Calculated properties

a trigonal SiO2(01-11)/RbH(110) junction was studied in r2SCAN+rVV10 with HSE06 band edges, where its valence-band offset (SiO2 minus RbH) equals -5.33 eV and its conduction-band offset (SiO2 minus RbH) equals -1.37 eV.
Within r²SCAN, MgPd5Au6 in Cmmm, no. 65 is found to have a density of states at the Fermi level of 0.36 per eV per atom.
Within r2SCAN+rVV10, NiSi(111)/cubic CdSe(100) (remark: this method failed a lab check: work of separation) is found to have a work of separation of 1.22 J m⁻².
Within r²SCAN, ordered BaHf0.5Zr0.5N2 in P4mm, no. 99 is found to have an energy above the ground-state hull of 0.0 meV atom⁻¹, a cohesive energy per atom of 5.97 eV/atom, a density ρ of 6.89 g/cc and a ΔE_f with SOC of -1.555 eV/atom.
the HfO2(210) (polar orthorhombic hafnia type)–Ru(0001) interface was studied in r2SCAN+rVV10, where its separation between the metal and substrate slabs equals 1.78 Å.
Hg3SnSe2F6 in C2/m, no. 12 was studied in r²SCAN, where its energy above the ground-state hull equals 0.0 meV atom⁻¹, its cohesive energy per atom equals 2.98 eV/atom, its density ρ equals 7.18 g/cc and its ΔE_f with SOC equals -1.728 eV/atom.
Within r2SCAN+U, CoTaO4 in P2/c, no. 13 is found to have a valence-band separation E_v1 − E_v2 of 0.47 eV.
Within HSE, Rb2TlI3 in Immm, no. 71 (-1.5% equibiaxial strain in (001)) is found to have a d_max from Tl to its first coordination shell of 3.609 Å and a strain component in the direction normal to (001) of 1.302 %.
LiSbS2(10-11) in R-3, no. 148 (Sb termination above S, from the bulk band edges) was studied in HSE, where its surface EA equals 3.75 eV.
Within r²SCAN, Ru2NbSn in I4/mmm is found to have a K_0 of 233 GPa.
Within r²SCAN, CoNiPd4 in Cmmm is found to have a site-projected magnetic moment of Co of 2.26 μ_B and a site-projected magnetic moment of Ni of 1.06 μ_B.
LaBi3S6 in P21/m, no. 11 (for T = 600 K) was studied in r2SCAN+rVV10, where its median heat-carrier speed in the most thermally conductive direction equals 1.3 km s⁻¹ and its median τ of heat-carrying phonons along the κ_max direction equals 3.6 ps.